Calculated properties

According to r2SCAN, Ba2Sr3In6 [P-6m2, No. 187] has a bulk modulus of 30 GPa. At the r2SCAN level, Ba2Sr3Al9 [R-3m, No. 166] shows a bulk modulus of 42 GPa. At the r2SCAN level, Hf2MoCu [P4/mmm, No. 123] shows a bulk modulus of 142 GPa. According to r2SCAN, LaAl3O6 [C2/m] has a bulk modulus of 154 GPa.